Calculated properties

| Crystal | Space group | System | Functional | Result |
|---|---|---|---|---|
| URh2Si2 | I4/mmm | - | DFT-r2SCAN | mean Bader charge (U) 1.62 e; mean Bader charge (Rh) -0.97 e; mean Bader charge (Si) 0.16 e |
| In4Sn3O12 | P1 | - | DFT-r2SCAN | highest phonon frequency 720 cm-1; highest longitudinal phonon frequency at gamma 716 cm-1; mean phonon frequency 347 cm-1; Debye temperature of the mean phonon frequency 665 K; widest phonon gap 17 cm-1; zero point energy 64.5 meV/atom |
| Sr2CaMgO4 | I-4m2 | - | DD-PBE0 | calculated band gap 6.15 eV |
| monoclinic aluminium niobate | - | - | r²SCAN shifted to the HSE06 gap | onset of direct absorption at 1 per μm 4.94 eV; calculated onset above band gap 0.26 eV; onset of direct absorption at 10 per μm 5.35 eV; direct absorption at 589 nm 0.00 per μm; efficiency of an ideal solar cell 0.5 μm thick by direct absorption 0.0 % |
| C4H3NO3 | P2_1/c | - | r²SCAN+rVV10 | energy above hull 186 meV/atom; cohesive energy 5.22 eV/atom; density 1.80 g/cm³ |
| RaSrCaSeO6 | F-43m | - | DFT-r2SCAN | nearest neighbours (Se–O) 1.81 Å; nearest neighbours (Ca–O) 2.28 Å; nearest neighbours (Ra–O) 2.90 Å; nearest neighbours (Sr–O) 2.90 Å |
| Cs2CaCl4 | Pnma | - | DFT-r2SCAN | volume 39.4 Å³/atom |
| CrB-type HfAl | Cmcm | neutral Hf vacancy, Hf-rich | DFT-r2SCAN | unrelaxed formation energy 3.68 eV |
| PoSe2 | P-3m1 | temperature: 600, bands: hse06, carriers: holes, doping: 19 | AMSET without the carriers' screening of phonons (r²SCAN's bands fitted to HSE06's, with spin-orbit coupling) | share of polar phonons in the pure crystal's scattering of holes at 600 K 81 %; rate at which polar phonons scatter holes in the pure crystal at 600 K 123.7 per ps |
| P42/nmc HfO2(100) on P42/mnm MgF2(110) | - | - | r²SCAN+rVV10 | work of separation 1.08 J/m²; shortest distance across 2.03 Å; interface dipole -1.78 eV |
| LaInSb2 | P4/mmm | - | r²SCAN+rVV10 | electrons per atom (filled shells, La 5d) 2.3; band centre from the Fermi level (filled shells, La 5d) -3.12 eV; electrons per atom (filled shells, La 4f) 0.3; band centre from the Fermi level (filled shells, La 4f) -1.23 eV; electrons per atom (filled shells, In 5s) 1.4; band centre from the Fermi level (filled shells, In 5s) -4.92 eV |
| CsNdHgSe3 | Cmcm | at 300 K | r²SCAN+rVV10 | median free path (heat carriers) 11 nm; median speed (heat carriers) 1.4 km/s; median lifetime (heat carriers) 9.1 ps |